When FeGa2Se4 [P-3m1] is calculated with DFT-HSE06, the calculated Eg^dir is 1.51 eV.
We ran DFT-r2SCAN on hexagonal Al₃IrZr₂ [P6₃/mmc] and found that its Zr magnetic moment is 0.38 Bohr magnetons and its Ir magnetic moment is 0.14 Bohr magnetons.
When rhombohedral MnNiS₃ [R-3] is calculated with DFT-r2SCAN, the Mn NQCC (absolute value) is 4.72 MHz, the highest zero-field quadrupole resonance frequency of the Mn nuclei is 1.42 MHz, the Vzz at the S nucleus is -5.45 ×10²¹ V/m², the EFG asymmetry parameter η at the S site is 0.19, the S NQCC (absolute value) is 9.15 MHz and the highest zero-field quadrupole resonance frequency of the S nuclei is 4.60 MHz.
When tetragonal PdCa₂F₆ [P4₂/mnm] is calculated with DFT-r2SCAN, the mean Bader basin volume V_Bader of Ca is 11.9 Å³, the mean Bader basin volume V_Bader of Pd is 15.5 Å³ and the mean Bader basin volume V_Bader of F is 16.4 Å³.
We ran DFT-r2SCAN on Ti12CoIn3 [P4/mmm] and found that its net magnetization is 0.97 μB per atom.
We ran DFT-r2SCAN on TiNiSi-type LaPtSn [Pnma] (remark: metallic, and in good metals electrons carry most of the heat) and found that its K/μ is 2.67, its longitudinal sound velocity is 3.78 km/s, its transverse elastic wave velocity vt is 1.89 km/s, its average sound velocity is 2.12 km/s, its characteristic Debye temperature Θ is 218 K and its minimum lattice thermal conductivity is 0.50 W/m-K.
When rhombohedral Ti₇Sr₂O₁₆ [R-3] (300 K) is calculated with DFT-r2SCAN, the phonon frequency below which 50% of the heat is carried for a grain size of 100 nm is 92 cm^-1 and the phonon frequency below which 90% of the heat is carried for a grain size of 100 nm is 353 cm^-1.
We ran r²SCAN+rVV10 shifted to the HSE06 gap on monoclinic PaIn₂BaBr₈ [P2/m] and found that its long-wavelength index of refraction is 1.91, its electronic part of the relative permittivity (εel) is 3.65, its refractive index n (λ = 589 nm) is 1.96, its double refraction at long wavelengths is 0.106, its birefringence at 589 nm is 0.123 and its Abbe coefficient is 24.
When triclinic Fe₂Ni₂Li₃O₈ [P-1] is calculated with r²SCAN+U, the net magnetization is 0.33 μB per atom.
We ran DFT-r2SCAN on tetragonal AlIrMg₂Ba [P4/mmm] and found that its Vzz at the Ba nucleus is 0.48 ×10²¹ V/m², its EFG asymmetry parameter η at the Ba site is 0.00, its Ba NQCC (absolute value) is 2.72 MHz, its highest zero-field quadrupole resonance frequency of the Ba nuclei is 1.36 MHz, its Vzz at the Mg nucleus is -4.90 ×10²¹ V/m² and its EFG asymmetry parameter η at the Mg site is 0.19.
We ran DFT-r2SCAN on tetragonal Cu₂Pd₆Mg [P4₂/mnm] and found that its interband contribution to ε2 at 3 eV is 9.8 and its interband contribution to ε2 at 5 eV is 5.6.
We ran r²SCAN+rVV10 on P213 PdGa(110) on I-42d CuInTe2(110) and found that its shortest interatomic distance across the interface is 2.41 Å and its interfacial dipole shift is 0.09 eV.
When monoclinic Sn₆Hf₁₇BiO₄₈ [P2] is calculated with DFT-HSE06, the calculated bandgap energy is 1.80 eV.
We ran DFT-HSE06 on monoclinic AcSr₂NaSe₄ [P2/m] and found that its ω_max(Γ) of the simulation cell is 166.5 cm^-1.
We ran r²SCAN+SOC on hexagonal SnHgYb [P6₃mc] (+1% equibiaxial strain in (0001)) and found that its calculated bandgap energy is 0.00 eV.
We ran DFT-r2SCAN on tetragonal Ru₂CeSi₂ [I4/mmm] and found that its DOS at the Fermi level is 0.64 per eV per atom.
When a monoclinic NiPS₃(001)/cubic ZnFe₂O₄(111) heterostructure is calculated with r²SCAN+rVV10 with HSE06 band edges, the VBO (NiPS₃ relative to ZnFe₂O₄) is 0.18 eV and the CBO (NiPS₃ relative to ZnFe₂O₄) is 0.29 eV.
When monoclinic MoTaSr₂O₆ [P2₁/c] is calculated with r²SCAN+U, the effective mass of electrons is 0.75 m_0.
When orthorhombic ZnSr₂As₂ [Ibam] is calculated with r²SCAN+rVV10, the average frequency weighted by the Sr partial VDOS is 109 cm^-1, the average frequency weighted by the Zn partial VDOS is 145 cm^-1 and the average frequency weighted by the As partial VDOS is 136 cm^-1.
We ran DFT-PBEsol on orthorhombic Ga₆InAs₅Sb₂ [Imm2] (-2% equibiaxial strain in (001)) and found that its lowest zone-centre optic mode frequency (negative when imaginary) is 28.72 cm^-1.
When BiIn2GaS6 [P21/m] is calculated with r²SCAN+rVV10, the vibrational contribution to the free energy at 50 K is 35 meV per atom, the vibrational contribution to the free energy at 100 K is 31 meV per atom, the vibrational contribution to the free energy at 200 K is 13 meV per atom, the vibrational contribution to the free energy at 298 K is -16 meV per atom, the vibrational contribution to the free energy at 600 K is -146 meV per atom and the vibrational contribution to the free energy at 1000 K is -377 meV per atom.
When DyCo2Ge2 [I4/mmm] is calculated with DFT-r2SCAN, the one-dimensional r.m.s. amplitude of vibration of dysprosium atoms at 298 K is 0.078 Å, the one-dimensional r.m.s. amplitude of vibration of cobalt atoms at 298 K is 0.072 Å and the one-dimensional r.m.s. amplitude of vibration of germanium atoms at 298 K is 0.070 Å.
When Cd substituting for Te (site 1 of 5) in Ga7Te10 [R32] (1 in 20) is calculated with DFT-PBEsol, the substitutional energy is 1.97 eV.
When inverse perovskite InNd₃N is calculated with DFT-r2SCAN, the reflectance at 450 nm is 51 %, the reflectance at 550 nm is 56 %, the reflectance at 633 nm is 60 % and the reflectance at 650 nm is 58 %.